Computed values

Compound; Symmetry; Case; Method; Electronic density of states near the Fermi level (within about 0.2 eV) [states/eV per atom]
Al₅PtCo; Cm, #8; on the lattice of CoNiAl5; GGA-PBEsol; 0.385